crystal  space group  case  theory  result
CuAsSe₂  Pnma  2D slab, 1 layer  r2SCAN+rVV10  cleavage energy 0.58 J/m2
FePt6Ni  P4/mmm  +2% biaxial strain in the (001) plane  DFT (r2SCAN)  magnetic moment 0.28 μB/atom